Simulation summary

- Ti2Pt2GaBi [I-42d]: r²SCAN bulk over shear modulus 2.64, longitudinal sound speed 4.39 km/s, transverse sound speed 2.20 km/s, mean sound speed 2.47 km/s, Debye temperature 273 K, minimum lattice thermal conductivity 0.68 W/(m K)
- Ca₄YAg₅ [P4/mmm]: r²SCAN (remark: metallic, and in good metals electrons carry most of the heat) bulk over shear modulus 2.48, longitudinal sound speed 3.59 km/s, transverse sound speed 1.84 km/s, mean sound speed 2.06 km/s, Debye temperature 210 K, minimum lattice thermal conductivity 0.48 W/(m K)